DFT results

1. orthorhombic NdCoSb3 (Pbcm): r²SCAN energy above hull 64 meV/atom, states at Fermi level 0.43 per eV per atom, unenhanced Sommerfeld coefficient 5.05 mJ/(mol K²), density 7.94 g/cm³, net moment without 4f moments 0.00 μB per formula unit